Calculated properties

When GdFeON in Pca21 is calculated with r2SCAN shifted to the HSE06 gap, the direct absorption edge (α = 1 μm⁻¹) is 2.78 eV, the theoretical excess of the optical onset over the energy gap is 0.04 eV, the direct absorption edge (α = 10 μm⁻¹) is 2.93 eV, the 589 nm absorption coefficient due to k-conserving transitions is 0.00 per μm and the ideal PCE at 0.5 μm absorber thickness (direct transitions only) is 7.4 %.
We ran r2SCAN shifted to the HSE06 gap on germanium dioxide in Pna21 and found that its direct absorption edge (α = 1 μm⁻¹) is 6.03 eV, its theoretical excess of the optical onset over the energy gap is 0.37 eV, its direct absorption edge (α = 10 μm⁻¹) is 6.42 eV, its 589 nm absorption coefficient due to k-conserving transitions is 0.00 per μm and its ideal PCE at 0.5 μm absorber thickness (direct transitions only) is 0.0 %.